First-principles data

* lanthanum orthoantimonate (C2/c, #15): r²SCAN mean on-site interatomic force constant (IFC) for La 203 N/m, mean on-site interatomic force constant (IFC) for Sb 539 N/m, mean on-site interatomic force constant (IFC) for O 199 N/m
* CsBe4B3O9 (Pnma, #62): r²SCAN mean on-site interatomic force constant (IFC) for Cs 41 N/m, mean on-site interatomic force constant (IFC) for Be 274 N/m, mean on-site interatomic force constant (IFC) for B 663 N/m, mean on-site interatomic force constant (IFC) for O 399 N/m
* Rb2PbThSe4 (P2/m): r2SCAN+rVV10 mean on-site interatomic force constant (IFC) for Rb 33 N/m, mean on-site interatomic force constant (IFC) for Pb 55 N/m, mean on-site interatomic force constant (IFC) for Th 157 N/m, mean on-site interatomic force constant (IFC) for Se 73 N/m
* praseodymium ruthenate pyrochlore: r²SCAN mean on-site interatomic force constant (IFC) for Pr 215 N/m, mean on-site interatomic force constant (IFC) for Ru 382 N/m, mean on-site interatomic force constant (IFC) for O 177 N/m
* AsPO4 (Pnma, #62): r2SCAN+rVV10 mean on-site interatomic force constant (IFC) for As 358 N/m, mean on-site interatomic force constant (IFC) for P 978 N/m, mean on-site interatomic force constant (IFC) for O 355 N/m
* MoGdBa2O6 (C2/m, #12): r2SCAN+U mean on-site interatomic force constant (IFC) for Ba 85 N/m, mean on-site interatomic force constant (IFC) for Gd 244 N/m, mean on-site interatomic force constant (IFC) for Mo 456 N/m, mean on-site interatomic force constant (IFC) for O 151 N/m
* NiNd2BaO5 (Immm, #71): r2SCAN+U mean on-site interatomic force constant (IFC) for Ba 68 N/m, mean on-site interatomic force constant (IFC) for Nd 246 N/m, mean on-site interatomic force constant (IFC) for Ni 216 N/m, mean on-site interatomic force constant (IFC) for O 138 N/m